DFT results

formula; theory; result
Si2N2O(100) (Cmc2_1)/CaPdF6(01-12) (R-3); r2SCAN+rVV10; minimum atom–atom distance between film and substrate 1.68 Å
PtGe(001) (Pnma)/SrZrO3(010) (Pnma); r2SCAN+rVV10; "minimum atom–atom distance between film and substrate 1.88 Å; interface dipole (ID) 1.72 eV"
TbZn(110) (Pm-3m)/CuInS2(101) (I-42d); r2SCAN+rVV10; "minimum atom–atom distance between film and substrate 2.57 Å; interface dipole (ID) -1.17 eV"
C(110) (Fd-3m)/InP(110) (F-43m); r2SCAN+rVV10; minimum atom–atom distance between film and substrate 1.88 Å
RhSi(110) (P2_13)/LaYO3(100) (Pnma); r2SCAN+rVV10; "minimum atom–atom distance between film and substrate 1.69 Å; interface dipole (ID) 2.51 eV"
WC(11-20) (P-6m2)/Al2O3(01-12) (R-3c); r2SCAN+rVV10; "minimum atom–atom distance between film and substrate 2.10 Å; interface dipole (ID) 0.68 eV"
ZrSi2(010) (Cmcm)/BaTiO3(100) (Amm2); r2SCAN+rVV10; minimum atom–atom distance between film and substrate 2.15 Å
Pm-3m RuAl(110) on P63mc CuI(10-10); r2SCAN+rVV10; "minimum atom–atom distance between film and substrate 2.44 Å; interface dipole (ID) -0.11 eV"
LaRh2(110) (Fd-3m)/TiPtGe(110) (F-43m); r2SCAN+rVV10; "minimum atom–atom distance between film and substrate 2.28 Å; interface dipole (ID) -0.319 eV"
Fm-3m TiC(100) on I-42m Cu2ZnSiTe4(001); r2SCAN+rVV10; "minimum atom–atom distance between film and substrate 1.94 Å; interface dipole (ID) 0.0783 eV"
SiC2N4(110) (Pn-3m)/KBr(110) (Fm-3m), coincidence cell 2; r2SCAN+rVV10; minimum atom–atom distance between film and substrate 2.28 Å
AlTi4N3(0001) (P6_3/mmc)/InSe(0001) (P6_3/mmc); r2SCAN+rVV10; "minimum atom–atom distance between film and substrate 2.45 Å; interface dipole (ID) -0.255 eV"